Zn3Hg5S8 [Pm]; DFT-PBEsol; unit cell volume: 367.0 Å³; number of formula units Z: 1
langbeinite-type Cs2Mg2W3O12; DFT-HSE06; unit cell volume (Z = 4): 1325 Å³
Ba3Se2F2 [I2_13]; r²SCAN+rVV10; unit cell volume (Z = 4): 761.0 Å³
Li2CaYF8 [I-4]; DFT-r2SCAN; unit cell volume: 291.1 Å³; number of formula units Z: 2
TaMoGe2Si2 [Amm2]; SevenNet-l3i5 (machine-learned potential); unit cell volume (Z = 2): 179.7 Å³
In4GaAs5 [R3m]; HSEsol; unit cell volume (hexagonal axes): 796.8 Å³; number of atoms in the cell: 30
PdPb2 [I4/mcm]; DFT-r2SCAN; unit cell volume: 284.4 Å³; number of atoms in the cell: 12; volume per atom: 23.70 Å³
Ti3Se4 [C2/m]; DFT-r2SCAN; unit cell volume: 282.2 Å³; number of atoms in the cell: 14
Fe4RhPt4B [P1]; DFT-r2SCAN; unit cell volume: 133.6 Å³; number of atoms in the cell: 10
Ga5AlN6 [P3m1]; PET-OMAD-S+D3(BJ) (machine-learned potential); unit cell volume: 132.5 Å³; number of atoms in the cell: 12
InSn [C2/m]; DFT-PBEsol; unit cell volume (Z = 2): 104.3 Å³
Y3InAs4 [Pm-3m]; DFT-r2SCAN; unit cell volume: 197.0 Å³; number of atoms in the cell: 8; volume per atom: 24.62 Å³
NbWS2Te2 [P3m1]; PBE+D3(BJ); unit cell volume (6 atoms): 127.8 Å³
Li3LuAs2 [P-3m1]; DFT-r2SCAN; unit cell volume (6 atoms): 100.7 Å³
Ta2O5 [Cm]; DFT-PBEsol; unit cell volume: 535.8 Å³; number of formula units Z: 6
TaHgCu [P4/nmm]; PET-OMat-S (machine-learned potential); unit cell volume: 105.9 Å³; number of atoms in the cell: 6; volume per atom: 17.66 Å³